Calculated properties

ZrTiRu2Rh2Al2 [I-42d] | hybrid DFT (HSE06) | volume per atom: 14 A^3/atom
Ti2Pt2GeSi [No. 160], -0.75% uniaxial strain parallel to [0001] | SevenNet-0 (machine-learned potential) | volume per atom: 18 A^3/atom
LaInS2 [Amm2] | mBEEF | volume per atom: 24 A^3/atom
Mg2ZrTiO6 [No. 123] | DFT (r2SCAN) | volume per atom: 12 A^3/atom
MnRh2ZnSb [P4/nmm] | DFT (r2SCAN) | volume per atom: 16 A^3/atom
Ag3RhHfO5 [C2/m] | DFT (r2SCAN) | volume per atom: 14 A^3/atom
RuPdGaAl [No. 47] | DFT (r2SCAN) | volume per atom: 14 A^3/atom
Fe5RhAl6 [P2/m] | DFT (r2SCAN) | volume per atom: 13 A^3/atom
TiAuIn [No. 216], (001) in-plane biaxial strain of +3% | WC | volume per atom: 21 A^3/atom
RaSrSTe [No. 160] | DFT (PBEsol) | volume per atom: 35 A^3/atom
WAg5 [No. 155] | EAM (force field) | volume per atom: 17 A^3/atom
Y2Ru3Rh [No. 166] | DFT (r2SCAN) | volume per atom: 18 A^3/atom